Simulation summary

According to r2SCAN, monoclinic ordered In<sub>0.8</sub>Al<sub>0.2</sub>As<sub>0.6</sub>Sb<sub>0.4</sub> (space group Cm, #8) has an avg. distance from As to its 4 NNs of 2.624 Å.